Calculated properties

Within r2SCAN+rVV10 shifted to the HSE06 gap, rhombohedral Tl2BaO2 (R-3m) is found to have an ordinary refractive index at 589 nm of 2.79 and an index of refraction along c at a wavelength of 589 nm of 2.87.
Within r2SCAN+U shifted to the HSE06 gap, tetragonal Li2NiSnO4 (I-4m2) is found to have an ordinary refractive index at 589 nm of 1.98 and an index of refraction along c at a wavelength of 589 nm of 1.99.